Computed values

Within r2SCAN+rVV10 shifted to the HSE06 gap, C7H9ClN4O2 (P-1, no. 2) is found to have a static refractive index n(0) of 1.87, an optical dielectric constant of 3.51, an optical constant n at 589 nm of 2.00, a zero-frequency electronic birefringence Δn(0) of 0.639, a Δn(589 nm) of 0.880 and an optical absorption edge at 1 μm⁻¹ (direct transitions only) of 3.10 eV. Within DFT (r2SCAN), TiV2Al (F-43m, no. 216) is found to have a saturation magnetization of 0.024 T and a Fermi-level spin polarization of 30 %. Within hybrid DFT (HSE06), Fe3Co2Pt4Ni (Pmm2, no. 25) is found to have a mean density of states in a window of roughly ±0.2 eV centred on EF of 0.332 states/eV per atom, an electron spin polarization in an energy window around EF of -35.58 % and a maximum atom-resolved spin moment of 3.495 μ_B. Within DFT (r2SCAN), Cd substituting for Ag in KAgSe (P4/nmm) (1 in 8) is found to have an a-axis lattice constant of 4.516 Å, a lattice parameter c of 7.860 Å, a mean dopant-site bond length (CN = 4) of 2.784 Å and a change in average atomic volume of 2.540 %. inverse perovskite Ba3SiO was studied in r2SCAN+rVV10 shifted to the HSE06 gap, where its static refractive index n(0) equals 3.69, its optical dielectric constant equals 13.6, its optical constant n at 589 nm equals 3.14, its zero-frequency electronic birefringence Δn(0) equals 0.013, its Δn(589 nm) equals 0.075 and its optical absorption edge at 1 μm⁻¹ (direct transitions only) equals 0.66 eV. Within DFT (r2SCAN), yavapaiite-type BaGe(PO4)2 (C2/m) is found to have a square root of the per-axis mean-square displacement (MSD) of Ba at 298 K of 0.094 Å, a square root of the per-axis mean-square displacement (MSD) of Ge at 298 K of 0.063 Å, a square root of the per-axis mean-square displacement (MSD) of P at 298 K of 0.064 Å and a square root of the per-axis mean-square displacement (MSD) of O at 298 K of 0.090 Å. LaCeMn2Sb2O2 (P4mm, no. 99) was studied in DFT (r2SCAN), where its DOS effective mass md* of the conduction band equals 2.4 m_0, its effective density of states for electrons at room temperature equals 9.2e+19 cm⁻³, its E(next same-spin CB) − E(lowest CB) equals 0.01 eV, its energy offset to the CBM of the other spin channel equals 0.03 eV, its effective mass of a hole (m*h) equals 9.1 m_0 and its mh* (DOS) equals 4.5 m_0. Within DFT (r2SCAN), RbZnPO4 (P21) is found to have a Fröhlich polaron constant α of conduction electrons of 3.68, an Eb (electron polaron) of 149 meV, an electron-polaron mass m_pol of 1.1 m_0, a hole Fröhlich coupling constant of 14.2 and an effective longitudinal optical phonon frequency of 38 meV.